Calculated properties

Ga4Sr3 (Immm, No. 71) / MACE-MPA-0 (machine-learned potential) / unit cell volume: 410.3 Å³ / number of atoms in the cell: 14 / volume per atom: 29.31 Å³